Calculated properties

r2SCAN run on Ni2IrSe4 (Imma) finished: volume of the conventional unit cell = 515.8 Å³, number of formula units Z = 4
PBEsol run on monoclinic HfZr5C3N3 (Cm, monoclinic) finished: unit cell volume = 292.9 Å³, number of atoms in the cell = 24
r2SCAN run on tetragonal Ru2TiCN2 (I4/mmm, tetragonal) finished: unit-cell volume (12 atoms) = 118.5 Å³
r²SCAN+rVV10 run on monoclinic K5SnAs3 (potassium tin arsenide) (P21/c, monoclinic) finished: cell volume V = 1142 Å³, number of formula units Z = 4
r²SCAN+D3(BJ) run on monoclinic Sn2PtS4Se2 (Cm, monoclinic) finished: conventional cell volume = 407.5 Å³, number of atoms in the cell = 18, volume per atom = 22.64 Å³
r2SCAN run on rhombohedral Zr8O3N9 (R-3, rhombohedral) finished: unit cell volume (hexagonal axes, Z = 6) = 1570 Å³, volume per atom = 13.08 Å³
MACE-MPA-0 (machine-learned potential) run on rhombohedral CsOsF6 (cesium osmium fluoride) (R-3m, rhombohedral) finished: volume of the unit cell (hexagonal axes, Z = 3) = 499.0 Å³
r2SCAN run on K3Al12O4N10 (P-42m) finished: cell volume V (29 atoms) = 462.3 Å³